Rb4K2BiSb (space group #187) | r²SCAN+rVV10 | energy separation ΔE to the next valence band 0.00 eV